When AgHg2GaSe4 [I-42m] is calculated with GGA-PBEsol, the frequency of the lowest Γ-point optical mode (negative values denote imaginary frequencies) is 21.84 cm^-1.
We ran r2SCAN meta-GGA on YW3B4 [Pmm2] and found that its reflectance at 450 nm is 50 %, its reflectance at 550 nm is 56 %, its reflectance at 633 nm is 56 % and its reflectance at 650 nm is 55 %.